Simulation summary

formula  space group  functional  field gradient Vzz (Na) [×10²¹ V/m²]  field gradient's asymmetry (Na)  quadrupole coupling size (Na) [MHz]  highest NQR line (Na) [MHz]  field gradient Vzz (Bi) [×10²¹ V/m²]  field gradient's asymmetry (Bi)
BiNaSi2O6  C2/c, #15  r²SCAN  1.01  0.07  2.54  1.27  31.9  0.90